Simulation summary

According to PET-OMAD-S+D3(BJ) (machine-learned potential), HfAg$_{2}$Br$_{4}$Cl$_{2}$ in C2/m has a formation energy from the elements of -1.16 eV/atom.
According to GGA-PBEsol, YLiSeTe in R3m has a formation energy from the elements of -1.50 eV/atom.
According to r²SCAN, NiCoMg in Amm2 has a formation energy from the elements of -0.07 eV/atom.
At the r²SCAN level, Cs$_{2}$NH$_{5}$ in Cm shows a formation energy from the elements of -0.29 eV/atom.